Calculated properties

crystal & symmetry & theory & remark & result \\
\hline
ScMgIn & P6$_{3}$/mmc, No. 194 & r2SCAN meta-GGA & - & n(Sc 3d) per atom summed over filled states 2.1; band center ε_3d − E$_{F}$ of occupied Sc states -1.54 eV; n(In 5s) per atom summed over filled states 1.4; band center ε_5s − E$_{F}$ of occupied In states -5.97 eV; n(In 5p) per atom summed over filled states 3.1; band center ε_5p − E$_{F}$ of occupied In states -2.24 eV \\
Ca$_{5}$Ni$_{15}$B$_{4}$ & P6$_{3}$/mmc, No. 194 & r2SCAN meta-GGA & - & abs. cross section per particle volume (small sphere in water, 400–700 nm) 20 μm²/μm³; abs. cross section per particle volume (small sphere in water, 700–1350 nm) 5.0 μm²/μm³ \\
Ti3NbO8 & C2/m & r2SCAN+U & - & ∂E$_{g}$/∂p -12.4 meV/GPa; calculated V(dE_g/dV) 2.79 eV; calculated V(∂E$_{g}$^dir/∂V) 2.76 eV; d(log moment)/d(log volume) 0.92; bulk modulus B 224 GPa \\
Li$_{2}$ZnAsS$_{4}$ & I$\bar{4}$2m, No. 121 & PET-OMAD-S (machine-learned potential) & doubtful: the cell is unstable against strain in DFT & bulk modulus B 44 GPa \\
Ti$_{4}$NbFe$_{5}$ & P4/mmm, No. 123 & r2SCAN meta-GGA & - & n(Ti 3d) per atom summed over filled states 2.9; band center ε_3d − E$_{F}$ of occupied Ti states -2.28 eV; n(Nb 4d) per atom summed over filled states 4.4; band center ε_4d − E$_{F}$ of occupied Nb states -2.74 eV; n(Fe 3d) per atom summed over filled states 6.9; band center ε_3d − E$_{F}$ of occupied Fe states -1.97 eV \\
MnTiF$_{6}$ & Fm$\bar{3}$m, No. 225 & r2SCAN+U & - & magnetic moment per atom 0.0 μB/atom \\
CaMgO$_{2}$ & Pnma, No. 62 & r2SCAN meta-GGA & - & bulk modulus B 127 GPa \\
Sr$_{3}$LaTi$_{2}$O$_{8}$ & P1, No. 1 & r2SCAN+U & - & rigidity modulus 54.2 GPa; E 143 GPa; Poisson's ratio (μ) 0.32; mass per unit volume 5.36 g cm⁻³; bulk modulus B 129 GPa; universal anisotropy index A^U 0.86 \\